Computed values

1. RhPdBi4 (P4/mmm): optB88-vdW cell volume 165.0 Å³, number of formula units Z 1
2. LaIr3B2 (P6/mmm): DFT (r2SCAN) cell volume 83.28 Å³, number of atoms in the cell 6
3. MgAg2SiSSe3 (Cm): OFR2 cell volume 378.8 Å³, number of formula units Z 2
4. Nb2Mo4Ge3C3 (C2/c): DFT (r2SCAN) cell volume 652.3 Å³, number of atoms in the cell 48, volume per atom 13.59 Å³
5. Ga3BPAs2Sb (P1): hybrid DFT (HSE06) cell volume (Z = 1) 166.6 Å³, volume per atom 20.82 Å³
6. In3PAsSb (Imm2): BLYP cell volume (12 atoms) 392.7 Å³
7. Sr2Au (P-3m1): r2SCAN+SOC cell volume (3 atoms) 126.7 Å³
8. CoSi2 (I4/mcm): DFT (r2SCAN) cell volume (Z = 4) 141.9 Å³
9. KCa(CO3)F (P-6m2): DFT (r2SCAN) cell volume 99.61 Å³, number of atoms in the cell 7
10. K3Na3ScBr8 (R-3m): r2SCAN+rVV10 cell volume (hexagonal axes, Z = 3) 1406 Å³
11. RbAgC2 (P4/mmm): MACE-MPA-0 (machine-learned potential) cell volume 108.4 Å³, number of atoms in the cell 4
12. YGa2AlN4 (Pmm2): PET-OMAD-S (machine-learned potential) cell volume 100.0 Å³, number of atoms in the cell 8, volume per atom 12.50 Å³
13. half-Heusler YPdSb (F-43m): MS1 cell volume (12 atoms) 281.4 Å³
14. SrGe2 (P63mc): r2SCAN+rVV10 cell volume 154.0 Å³, number of atoms in the cell 6, volume per atom 25.67 Å³
15. LaGa3O6 (Pna21): DFT (r2SCAN) cell volume 478.8 Å³, number of formula units Z 4
16. Al2CO5 (P-1): HSE06+D3 cell volume 886.4 Å³, number of atoms in the cell 80
17. Be2Zn3Se5 (R3m): DFT (r2SCAN) cell volume (hexagonal axes, 30 atoms) 616.0 Å³
18. Cs2PdSe4 (Pmna): r2SCAN+rVV10 cell volume 469.4 Å³, number of formula units Z 2, volume per atom 33.53 Å³
19. TaNbAsP (P3m1): MACE-MPA-0 (machine-learned potential) cell volume (4 atoms) 65.35 Å³
20. HfW2VN2 (P4mm): DFT (LDA) cell volume (Z = 1) 70.21 Å³
21. Ta5Cr4 (I4/mmm): DFT-PBEsol cell volume (Z = 2) 266.9 Å³
22. SrCdGeCl6 (P42nm): r2SCAN+rVV10 cell volume (Z = 2) 500.4 Å³, volume per atom 27.80 Å³
23. InAlTe3 (Pm-3m): SevenNet-0 (machine-learned potential) cell volume 170.8 Å³, number of formula units Z 1
24. V3Mo2 (Fmmm): HSEsol cell volume (20 atoms) 271.0 Å³